Zr2N2S [P63/mmc] by HSE06 + SOC => ni(900 K) 6.2e+15 cm⁻³
orthorhombic CuAlZrS4 [Imma, no. 74] by r2SCAN + SOC (remark: The undoped crystal's own electrons and holes change the coefficient by 10 μV/K or more up to 10¹⁸ per cm³ at 300 K, up to 10¹⁹ at 600 K and up to 10²⁰ at 900 K, and the second set's often at heavier doping and lower temperature too. Those values, of which some even have their sign reversed, hang on the gap, and on giving electrons and holes the same relaxation time. r2SCAN usually makes a gap too narrow. HSE06 gives these bands a gap of 0.86 eV) => ni(300 K) 1.6e+17 cm⁻³, ni(600 K) 4.5e+18 cm⁻³, ni(900 K) 2e+19 cm⁻³
monoclinic Cu2HgGeSeS3 [Cm, no. 8] by HSE06 + SOC => ni(600 K) 2e+15 cm⁻³, ni(900 K) 9.5e+16 cm⁻³
triclinic SrWN3 [P1, no. 1] by r2SCAN + SOC (remark: The undoped crystal's own electrons and holes change the coefficient by 10 μV/K or more up to 10¹⁸ per cm³ at 900 K, and the second set's often at heavier doping and lower temperature too. Those values hang on the gap, and on giving electrons and holes the same relaxation time. r2SCAN usually makes a gap too narrow. HSE06 gives these bands a gap of 1.92 eV) => ni(600 K) 1.9e+15 cm⁻³, ni(900 K) 2.2e+17 cm⁻³
monoclinic InSbS [C2/m, no. 12] by HSE06 + SOC => ni(900 K) 1.1e+16 cm⁻³
rhombohedral Cu3VSeS3 [R3m, no. 160] by r2SCAN + SOC (remark: The undoped crystal's own electrons and holes change the coefficient by 10 μV/K or more up to 10¹⁸ per cm³ at 900 K, and the second set's often at heavier doping and lower temperature too. Those values hang on the gap, and on giving electrons and holes the same relaxation time. r2SCAN usually makes a gap too narrow. HSE06 gives these bands a gap of 1.88 eV) => ni(600 K) 8.5e+15 cm⁻³, ni(900 K) 6.7e+17 cm⁻³
RbSb2Se4 [P-1] by r2SCAN + SOC (remark: The undoped crystal's own electrons and holes change the coefficient by 10 μV/K or more up to 10¹⁸ per cm³ at 900 K, and the second set's often at heavier doping and lower temperature too. Those values hang on the gap, and on giving electrons and holes the same relaxation time. r2SCAN usually makes a gap too narrow. HSE06 gives these bands a gap of 1.56 eV) => ni(600 K) 1.1e+15 cm⁻³, ni(900 K) 1.2e+17 cm⁻³
rhombohedral ScInSe2 [R-3m, no. 166] by HSE06 + SOC => ni(600 K) 4.9e+17 cm⁻³, ni(900 K) 4.1e+18 cm⁻³
filled skutterudite ThRu4P12 by HSE06 + SOC => ni(300 K) 2e+16 cm⁻³, ni(600 K) 2.2e+18 cm⁻³, ni(900 K) 1.2e+19 cm⁻³